With PBE0, we obtain for As2 F3 Mn2 Ta1 (C2) a unit cell volume of 301.3 Å³, a number of atoms in the cell of 16 and a volume per atom of 18.83 Å³.
With hybrid DFT (HSE06), we obtain for BaAuSn3 (I4mm) a unit cell volume of 285.0 Å³ and a number of atoms in the cell of 10.
With DFT (r2SCAN), we obtain for Fr4Mg2Se3S (Cm) a unit cell volume of 764.1 Å³ and a number of atoms in the cell of 20.
Calculations on Cl1 Cs2 F1 (R-3m) with DFT (r2SCAN) yield a unit cell volume (hexagonal axes, Z = 3) of 408.7 Å³.